formula, symmetry, method, remark, result
RhVO4, P43, HSE06, -, total magnetic moment 0.00 μB per formula unit
Ti4CN, P21/c, r²SCAN, -, magnetic moment 0.00 μB/formula unit
KCoO2, P4/nmm, AK13, not the ground state, total spin moment per formula unit 4.0 μB
BeB2S4, I-4, r2SCAN+rVV10, -, magnetic moment per formula unit 0.00 μB
hexagonal PbI₂, P6₃/mmc, r2SCAN+rVV10, -, magnetic moment per formula unit 0.00 μB
rhombohedral W₂BaCs₂O₈, R-3m, r²SCAN, -, magnetic moment 0.00 μB/formula unit
monoclinic Ni₅FeTi₆, P2/m, r²SCAN, -, total spin moment 1.62 μB/formula unit
orthorhombic CaSiN₂, P2₁2₁2₁, PBEsol, -, total spin moment 0.00 μB per formula unit
hexagonal Co₂Ir₃Mo, P-6m2, PBEsol, another spin order may be lower, net moment 3.57 μB/formula unit
LiZnInN2, I212121, HSE06, -, total magnetization per formula unit 0.00 μB
rhombohedral CdCN₂, R-3m, r2SCAN+rVV10, -, total spin moment per formula unit 0.00 μB
monoclinic LiNa₅B₆O₁₂, C2, r²SCAN, -, magnetic moment per formula unit 0.00 μB